Se₂S (space group C2), at T = 300 K; r2SCAN+rVV10; frequency below which heat is carried (50%) 43 cm-1; frequency below which heat is carried (90%) 93 cm-1
Ac₂Zr₂O₇ (actinium zirconium oxide) (space group Fd-3m), at T = 600 K; DFT-r2SCAN; frequency below which heat is carried (50%) 58 cm-1; frequency below which heat is carried (90%) 263 cm-1
Sr₂InGaO₅ (strontium indium gallium oxide) (space group Cmc2₁), at T = 600 K; DFT-r2SCAN; frequency below which heat is carried (50%) 68 cm-1; frequency below which heat is carried (90%) 198 cm-1
SmSI-type hafnium chloronitride, at T = 600 K; r2SCAN+rVV10; frequency below which heat is carried (50%) 72 cm-1; frequency below which heat is carried (90%) 182 cm-1